Computed values

We ran r2SCAN + spin-orbit coupling on conduction-band electrons in hexagonal LaRh3Si2 (space group P6/mmm) (remark: The undoped crystal's own electrons and holes change the coefficient by 10 μV/K or more up to 10²¹ per cm³ at 300 K, up to 10²¹ at 600 K and up to 10²¹ at 900 K, and the second set's often at heavier doping and lower temperature too. Those values, of which some even have their sign reversed, hang on the overlap, and on giving electrons and holes the same relaxation time) and found that its maximum PF/τ at 300 K is 0.24 ×10¹⁰ W/(m K² s), its maximum PF/τ at 600 K is 0.49 ×10¹⁰ W/(m K² s) and its maximum PF/τ at 900 K is 1.1 ×10¹⁰ W/(m K² s).

When holes in Na2Zn2O3 (space group P21/c) is calculated with HSE06 + spin-orbit coupling, the maximum PF/τ at 300 K is 9.4 ×10¹⁰ W/(m K² s), the maximum PF/τ at 600 K is 25 ×10¹⁰ W/(m K² s) and the maximum PF/τ at 900 K is 36 ×10¹⁰ W/(m K² s).

When conduction-band electrons in orthorhombic PbLa3VO8 (space group Cmcm) is calculated with HSE06 + spin-orbit coupling, the maximum PF/τ at 300 K is 18 ×10¹⁰ W/(m K² s), the maximum PF/τ at 600 K is 23 ×10¹⁰ W/(m K² s) and the maximum PF/τ at 900 K is 22 ×10¹⁰ W/(m K² s).

We ran r2SCAN + spin-orbit coupling on positive charge carriers (holes) in tetragonal BaMg2Hf2O7 (space group I4/mmm) and found that its maximum PF/τ at 300 K is 13 ×10¹⁰ W/(m K² s), its maximum PF/τ at 600 K is 26 ×10¹⁰ W/(m K² s) and its maximum PF/τ at 900 K is 40 ×10¹⁰ W/(m K² s).

When conduction-band electrons in 2H ε-GaSe is calculated with r2SCAN + spin-orbit coupling, the maximum PF/τ at 300 K is 19 ×10¹⁰ W/(m K² s), the maximum PF/τ at 600 K is 52 ×10¹⁰ W/(m K² s) and the maximum PF/τ at 900 K is 89 ×10¹⁰ W/(m K² s).

When positive charge carriers (holes) in monoclinic Sr2CrO5 (space group C2/m) is calculated with HSE06 + spin-orbit coupling, the maximum PF/τ at 300 K is 14 ×10¹⁰ W/(m K² s), the maximum PF/τ at 600 K is 21 ×10¹⁰ W/(m K² s) and the maximum PF/τ at 900 K is 25 ×10¹⁰ W/(m K² s).

When conduction-band electrons in chalcopyrite InGaP2 is calculated with HSE06 + spin-orbit coupling, the maximum PF/τ at 300 K is 23 ×10¹⁰ W/(m K² s), the maximum PF/τ at 600 K is 72 ×10¹⁰ W/(m K² s) and the maximum PF/τ at 900 K is 130 ×10¹⁰ W/(m K² s).

When holes in Ba5OSe4 (space group I4) is calculated with HSE06 + spin-orbit coupling, the maximum PF/τ at 300 K is 13 ×10¹⁰ W/(m K² s), the maximum PF/τ at 600 K is 30 ×10¹⁰ W/(m K² s) and the maximum PF/τ at 900 K is 42 ×10¹⁰ W/(m K² s).

We ran r2SCAN + spin-orbit coupling on holes in Ge7Si9 (space group P1) (remark: The undoped crystal's own electrons and holes change the coefficient by 10 μV/K or more up to 10¹⁹ per cm³ at 900 K, and the second set's often at heavier doping and lower temperature too. Those values hang on the gap, and on giving electrons and holes the same relaxation time. r2SCAN usually makes a gap too narrow. HSE06 gives these bands a gap of 1.00 eV) and found that its maximum PF/τ at 300 K with a Seebeck coefficient of at least 100 μV/K in magnitude is 10 ×10¹⁰ W/(m K² s).

We ran r2SCAN + spin-orbit coupling on positive charge carriers (holes) in tetragonal InAlP2 (space group I-42d) and found that its maximum PF/τ at 300 K is 17 ×10¹⁰ W/(m K² s), its maximum PF/τ at 600 K is 50 ×10¹⁰ W/(m K² s) and its maximum PF/τ at 900 K is 87 ×10¹⁰ W/(m K² s).

When electrons in BaSr3Zr4O12 (space group Pm) is calculated with HSE06 + spin-orbit coupling, the maximum PF/τ at 300 K is 12 ×10¹⁰ W/(m K² s), the maximum PF/τ at 600 K is 40 ×10¹⁰ W/(m K² s) and the maximum PF/τ at 900 K is 72 ×10¹⁰ W/(m K² s).

When conduction-band electrons in rhombohedral CdSnAsP (space group R3m) is calculated with HSE06 + spin-orbit coupling, the maximum PF/τ at 300 K with a Seebeck coefficient of at least 100 μV/K in magnitude is 3.3 ×10¹⁰ W/(m K² s).

We ran HSE06 + spin-orbit coupling on positive charge carriers (holes) in orthorhombic RbCdBr3 (space group Pnma) and found that its maximum PF/τ at 300 K is 11 ×10¹⁰ W/(m K² s), its maximum PF/τ at 600 K is 17 ×10¹⁰ W/(m K² s) and its maximum PF/τ at 900 K is 20 ×10¹⁰ W/(m K² s).

We ran r2SCAN + spin-orbit coupling on holes in ZnP2 (space group Pna21) and found that its maximum PF/τ at 300 K with a Seebeck coefficient of at least 100 μV/K in magnitude is 26 ×10¹⁰ W/(m K² s).

We ran HSE06 + spin-orbit coupling on conduction-band electrons in orthorhombic Cu2SiTe2Se (space group Cmc21) and found that its maximum PF/τ at 300 K is 10 ×10¹⁰ W/(m K² s), its maximum PF/τ at 600 K is 27 ×10¹⁰ W/(m K² s) and its maximum PF/τ at 900 K is 39 ×10¹⁰ W/(m K² s).

We ran HSE06 + spin-orbit coupling on holes in MgGeN2 (space group I-42d) and found that its maximum PF/τ at 300 K is 26 ×10¹⁰ W/(m K² s), its maximum PF/τ at 600 K is 62 ×10¹⁰ W/(m K² s) and its maximum PF/τ at 900 K is 79 ×10¹⁰ W/(m K² s).

We ran DFT-HSE06 on holes in TlDyS2 (space group R-3m) and found that its maximum PF/τ at 300 K is 2.8 ×10¹⁰ W/(m K² s), its maximum PF/τ at 600 K is 7.7 ×10¹⁰ W/(m K² s) and its maximum PF/τ at 900 K is 14 ×10¹⁰ W/(m K² s).

When positive charge carriers (holes) in tetragonal Sc2MoO6 (space group P42/mnm) is calculated with r2SCAN + spin-orbit coupling, the maximum PF/τ at 300 K is 6.2 ×10¹⁰ W/(m K² s), the maximum PF/τ at 600 K is 16 ×10¹⁰ W/(m K² s) and the maximum PF/τ at 900 K is 25 ×10¹⁰ W/(m K² s).

We ran r2SCAN + spin-orbit coupling on positive charge carriers (holes) in tetragonal CuAlSnSe4 (space group I-4) (remark: The undoped crystal's own electrons and holes change the coefficient by 10 μV/K or more up to 10¹⁸ per cm³ at 900 K, and the second set's often at heavier doping and lower temperature too. Those values hang on the gap, and on giving electrons and holes the same relaxation time. r2SCAN usually makes a gap too narrow. HSE06 gives these bands a gap of 1.52 eV) and found that its maximum PF/τ at 300 K with a Seebeck coefficient of at least 100 μV/K in magnitude is 15 ×10¹⁰ W/(m K² s).

We ran r2SCAN + spin-orbit coupling on positive charge carriers (holes) in orthorhombic Mg3Ti2O7 (space group Cmc21) and found that its maximum PF/τ at 300 K is 9.8 ×10¹⁰ W/(m K² s), its maximum PF/τ at 600 K is 16 ×10¹⁰ W/(m K² s) and its maximum PF/τ at 900 K is 20 ×10¹⁰ W/(m K² s).

When conduction-band electrons in rhombohedral Bi2GeSe4 (space group R3m) is calculated with HSE06 + spin-orbit coupling, the maximum PF/τ at 300 K with a Seebeck coefficient of at least 100 μV/K in magnitude is 4.6 ×10¹⁰ W/(m K² s) and the maximum PF/τ at 900 K with a Seebeck coefficient of at least 100 μV/K in magnitude is 30 ×10¹⁰ W/(m K² s).

When holes in TbRuAsO (space group P4/nmm) is calculated with r2SCAN + spin-orbit coupling (remark: The undoped crystal's own electrons and holes change the coefficient by 10 μV/K or more up to 10²¹ per cm³ at 300 K, up to 10²¹ at 600 K and up to 10²¹ at 900 K, and the second set's often at heavier doping and lower temperature too. Those values hang on the overlap, and on giving electrons and holes the same relaxation time. r2SCAN can close a real gap. In the DFT code and without spin-orbit coupling, HSE06 gives these bands no gap), the maximum PF/τ at 300 K is 0.47 ×10¹⁰ W/(m K² s), the maximum PF/τ at 600 K is 1.1 ×10¹⁰ W/(m K² s) and the maximum PF/τ at 900 K is 1.4 ×10¹⁰ W/(m K² s).

When conduction-band electrons in CrB-type VB (space group Cmcm) is calculated with HSE06 + spin-orbit coupling, the maximum PF/τ at 300 K is 12 ×10¹⁰ W/(m K² s), the maximum PF/τ at 600 K is 34 ×10¹⁰ W/(m K² s) and the maximum PF/τ at 900 K is 55 ×10¹⁰ W/(m K² s).

When conduction-band electrons in hexagonal Rb3Sb is calculated with r2SCAN + spin-orbit coupling (remark: The undoped crystal's own electrons and holes change the coefficient by 10 μV/K or more up to 10¹⁸ per cm³ at 600 K and up to 10¹⁹ at 900 K, and the second set's often at heavier doping and lower temperature too. Those values hang on the gap, and on giving electrons and holes the same relaxation time. r2SCAN usually makes a gap too narrow. HSE06 gives these bands a gap of 0.59 eV), the maximum PF/τ at 300 K is 1.6 ×10¹⁰ W/(m K² s), the maximum PF/τ at 600 K is 4.4 ×10¹⁰ W/(m K² s) and the maximum PF/τ at 900 K is 8.2 ×10¹⁰ W/(m K² s).

We ran HSE06 + spin-orbit coupling on holes in InRhO3 (space group Pnma) and found that its maximum PF/τ at 300 K is 27 ×10¹⁰ W/(m K² s), its maximum PF/τ at 600 K is 42 ×10¹⁰ W/(m K² s) and its maximum PF/τ at 900 K is 47 ×10¹⁰ W/(m K² s).

When conduction-band electrons in ilmenite AgSbO3 (space group R-3) is calculated with r2SCAN + spin-orbit coupling (remark: The undoped crystal's own electrons and holes change the coefficient by 10 μV/K or more up to 10¹⁸ per cm³ at 600 K and up to 10¹⁹ at 900 K, and the second set's often at heavier doping and lower temperature too. Those values hang on the gap, and on giving electrons and holes the same relaxation time. r2SCAN usually makes a gap too narrow. HSE06 gives these bands a gap of 1.79 eV), the maximum PF/τ at 300 K is 2.1 ×10¹⁰ W/(m K² s), the maximum PF/τ at 600 K is 5.8 ×10¹⁰ W/(m K² s) and the maximum PF/τ at 900 K is 10 ×10¹⁰ W/(m K² s).

We ran HSE06 + spin-orbit coupling on positive charge carriers (holes) in monoclinic AgMg2InSe4 (space group Cm) and found that its maximum PF/τ at 300 K is 12 ×10¹⁰ W/(m K² s), its maximum PF/τ at 600 K is 22 ×10¹⁰ W/(m K² s) and its maximum PF/τ at 900 K is 28 ×10¹⁰ W/(m K² s).

We ran r2SCAN + spin-orbit coupling on conduction-band electrons in monoclinic Ag2Al2Te3Se (space group C2) and found that its maximum PF/τ at 600 K with a Seebeck coefficient of at least 100 μV/K in magnitude is 4.2 ×10¹⁰ W/(m K² s) and its maximum PF/τ at 900 K with a Seebeck coefficient of at least 100 μV/K in magnitude is 10 ×10¹⁰ W/(m K² s).

When positive charge carriers (holes) in orthorhombic TlAgS (space group Pnma) is calculated with r2SCAN + spin-orbit coupling (remark: The undoped crystal's own electrons and holes change the coefficient by 10 μV/K or more up to 10¹⁸ per cm³ at 600 K and up to 10¹⁹ at 900 K, and the second set's often at heavier doping and lower temperature too. Those values, of which some even have their sign reversed, hang on the gap, and on giving electrons and holes the same relaxation time. r2SCAN usually makes a gap too narrow. HSE06 gives these bands a gap of 0.98 eV), the maximum PF/τ at 300 K is 9.9 ×10¹⁰ W/(m K² s), the maximum PF/τ at 600 K is 30 ×10¹⁰ W/(m K² s) and the maximum PF/τ at 900 K is 54 ×10¹⁰ W/(m K² s).

When positive charge carriers (holes) in monoclinic BaAg2SiTe3S (space group Cm) is calculated with HSE06 + spin-orbit coupling, the maximum PF/τ at 300 K with a Seebeck coefficient of at least 100 μV/K in magnitude is 2.6 ×10¹⁰ W/(m K² s), the maximum PF/τ at 600 K with a Seebeck coefficient of at least 100 μV/K in magnitude is 7.5 ×10¹⁰ W/(m K² s) and the maximum PF/τ at 900 K with a Seebeck coefficient of at least 100 μV/K in magnitude is 23 ×10¹⁰ W/(m K² s).

We ran r2SCAN + spin-orbit coupling on conduction-band electrons in quartz-type BPO4 and found that its maximum PF/τ at 300 K is 3.1 ×10¹⁰ W/(m K² s), its maximum PF/τ at 600 K is 8.5 ×10¹⁰ W/(m K² s) and its maximum PF/τ at 900 K is 15 ×10¹⁰ W/(m K² s).

We ran HSE06 + spin-orbit coupling on electrons in In4P6N12S (space group Cm) and found that its maximum PF/τ at 300 K is 9.1 ×10¹⁰ W/(m K² s), its maximum PF/τ at 600 K is 17 ×10¹⁰ W/(m K² s) and its maximum PF/τ at 900 K is 20 ×10¹⁰ W/(m K² s).